{"compound": "perovskite HoCoO3", "method": "vdW-DF3-opt2", "unit cell volume [Å³]": 202.8, "number of atoms in the cell": 20}
{"compound": "TaW4TiN6", "space_group": "P-6m2, #187", "method": "PBEsol", "volume of the unit cell [Å³]": 121.0, "number of atoms in the cell": 12}
{"compound": "Sc3MgHf2", "space_group": "P4/mmm, #123", "method": "r²SCAN", "unit cell volume [Å³]": 140.5, "number of formula units Z": 1, "volume per atom [Å³]": 23.42}
{"compound": "Al2AsSb", "space_group": "P-4m2, #115", "method": "PBE", "unit cell volume [Å³]": 84.59, "number of formula units Z": 1}
{"compound": "TiSi", "space_group": "Cmmm", "method": "PBEsol", "conventional cell volume [Å³]": 56.45, "number of atoms in the cell": 4, "volume per atom [Å³]": 14.11}
{"compound": "HgCdSSe", "space_group": "P6_3mc, #186", "method": "LDA", "conventional cell volume [Å³]": 209.1, "number of formula units Z": 2}
{"compound": "SiBiSe3", "space_group": "R-3, #148", "method": "r2SCAN+D3(BJ)", "conventional cell volume (hexagonal axes, 30 atoms) [Å³]": 820.1}
{"compound": "ZnGeAsP", "space_group": "Pmc21", "method": "HSE06", "unit-cell volume [Å³]": 171.5, "number of formula units Z": 2}
{"compound": "BaSr2CaS4", "space_group": "Cmmm, #65", "method": "LDA", "volume of the unit cell [Å³]": 414.9, "number of formula units Z": 2}
{"compound": "BaMgBiF", "space_group": "P4/nmm, #129", "method": "HSE06", "unit cell volume [Å³]": 216.2, "number of formula units Z": 2}
{"compound": "Ga3PAsSb", "space_group": "P3m1, #156", "method": "PET-OMat-S (machine-learned potential)", "unit cell volume (6 atoms) [Å³]": 148.9, "volume per atom [Å³]": 24.81}
{"compound": "Cs2TlLuF6", "space_group": "Fm-3m, #225", "method": "PBE", "conventional cell volume (40 atoms) [Å³]": 926.0}